Simulation summary

AlCa2Si (Amm2) was studied in DFT-r2SCAN, where its elastic shear modulus equals 36.1 GPa, its elastic modulus (E) equals 86.2 GPa, its Poisson's ratio equals 0.19, its crystallographic density Dx equals 2.16 g/cm3, its modulus of hydrostatic compression equals 46.5 GPa and its universal anisotropy equals 0.21.